First-principles data

| crystal | symmetry | case | method | remark | optical absorption edge taken at α = 1 μm⁻¹ [eV] |
|---|---|---|---|---|---|
| Ga<sub>2</sub>SnTe | I-42d | gap: HSE06, wavelength: 193, thickness: 500 | r2SCAN+rVV10 with independent particles and HSE06's gap, where absorption reaches 1 per μm | - | 0.81 |
| cubic perovskite BaO<sub>3</sub>Ti | - | gap: HSE06, wavelength: 589, thickness: 500 | r2SCAN with independent particles and HSE06's gap, where absorption reaches 1 per μm | by direct transitions alone, 0.08 eV above the indirect gap | 3.34 |